r2SCAN+U gives La₂CoPdO₆ in R-3 a convex hull distance ΔE_hull of 0.0 meV atom⁻¹ and a density ρ of 7.25 g/cm^3.
r2SCAN+rVV10 predicts that LiPb2YTe4 in P2/m has a convex hull distance ΔE_hull of 46 meV atom⁻¹, an energy of cohesion of 3.74 eV per atom, a density ρ of 6.74 g/cm^3 and a formation energy with SOC of -0.911 eV per atom.
r2SCAN+rVV10 predicts that GeP₂Se₆ in R3 has a convex hull distance ΔE_hull of 5 meV atom⁻¹, an energy of cohesion of 3.17 eV per atom and a density ρ of 4.53 g/cm^3.
r2SCAN+rVV10 gives Cs₃SmP₂S₈ in P2₁/c (remark: 4f levels left out) a convex hull distance ΔE_hull of 0.0 meV atom⁻¹ and a density ρ of 3.63 g/cm^3.
r2SCAN+rVV10 predicts that C₁₁H₉ClN₄OS₂ in P-1 has a convex hull distance ΔE_hull of 331 meV atom⁻¹, an energy of cohesion of 4.84 eV per atom and a density ρ of 1.62 g/cm^3.
r2SCAN+U+rVV10 predicts that NaTl₂MnCl₆ in I4/m has a convex hull distance ΔE_hull of 49 meV atom⁻¹, a density ρ of 4.62 g/cm^3 and a formation energy with SOC of -1.366 eV per atom.
r2SCAN+rVV10 predicts that Cs₃K₂P₄ in C2/m has a convex hull distance ΔE_hull of 13 meV atom⁻¹, an energy of cohesion of 2.59 eV per atom and a density ρ of 3.36 g/cm^3.
r²SCAN predicts that AgScSnSeS₂ in Cmcm has a convex hull distance ΔE_hull of 88 meV atom⁻¹, an energy of cohesion of 4.12 eV per atom, a density ρ of 4.93 g/cm^3 and a formation energy with SOC of -1.019 eV per atom.
r2SCAN+rVV10 predicts that Ag₄BeCl₆ in Cc has a convex hull distance ΔE_hull of 23 meV atom⁻¹, an energy of cohesion of 3.15 eV per atom and a density ρ of 4.55 g/cm^3.
r2SCAN+U+rVV10 predicts that SrCdMn₂Cl₈ in P2/m has a convex hull distance ΔE_hull of 53 meV atom⁻¹ and a density ρ of 3.30 g/cm^3.
r2SCAN+U+rVV10 gives RbMnI2Cl in P4/mmm a convex hull distance ΔE_hull of 39 meV atom⁻¹, a density ρ of 4.20 g/cm^3 and a formation energy with SOC of -1.392 eV per atom.
r²SCAN predicts that PbZnUO₅ in C2/c has a convex hull distance ΔE_hull of 47 meV atom⁻¹, an energy of cohesion of 5.36 eV per atom, a density ρ of 7.81 g/cm^3 and a formation energy with SOC of -2.354 eV per atom.
r²SCAN gives K2Cu3PdF12 in C2 a convex hull distance ΔE_hull of 30 meV atom⁻¹, an energy of cohesion of 3.61 eV per atom and a density ρ of 3.64 g/cm^3.
r2SCAN+U predicts that CuNi₂F₆ in P4₂/mnm has a convex hull distance ΔE_hull of 20 meV atom⁻¹ and a density ρ of 4.90 g/cm^3.
r²SCAN gives Gd₂Zn(SO₄)₂(TeO₃)₂ in P-1 a convex hull distance ΔE_hull of 0.0 meV atom⁻¹, an energy of cohesion of 4.90 eV per atom, a density ρ of 5.25 g/cm^3 and a formation energy with SOC of -2.047 eV per atom.
r2SCAN+U predicts that K₂FePuO₆ in Fm-3m has a convex hull distance ΔE_hull of 33 meV atom⁻¹ and a density ρ of 6.01 g/cm^3.